formula & symmetry & method & result \\
\hline
LuNi2Si2 & I4/mmm & HSE06 & volume of the unit cell 143.5 Å³; number of atoms in the cell 10; volume per atom 14.35 Å³ \\
NaZnHBr2 & Pmmm & PBEsol+D3(BJ) & unit cell volume (Z = 1) 93.94 Å³ \\
Pb$_7$O$_4$(BO$_3$)Br$_3$ & C2/c & PBEsol & cell volume V 3038 Å³; number of atoms in the cell 144 \\
GaAlAs$_2$ & P2/m & PET-OMat-S (machine-learned potential) & unit cell volume 195.1 Å³; number of formula units Z 2 \\